First-principles data

InAlN2 in Pna21 was studied in r²SCAN, harmonic, where its phonon ω_max (r2SCAN) equals 801 1/cm, its lowest cell-doubling phonon frequency (r2SCAN, negative if imaginary) equals 85 1/cm and its r2SCAN upper-to-lower edge frequency ratio of the lowest phonon band gap (1 if no gap) equals 1.40.